DFT results

At the B3LYP, of the electrons alone, at long wavelengths level, Ti3SnO8 in P2/m shows a birefringence of 0.500 and a refractive index of 2.156. According to r2SCANh, of the electrons alone, at long wavelengths, Ca2SnO4 in Pbam has a birefringence of 0.056 and a refractive index of 1.874. According to r2SCANh, of the electrons alone, at long wavelengths, Hf3SnO8 in P1 has a birefringence of 0.077 and a refractive index of 2.064. According to r2SCANh, of the electrons alone, at long wavelengths, Li2Ba6Ti16O39 in C2/m has a birefringence of 0.125 and a refractive index of 2.147.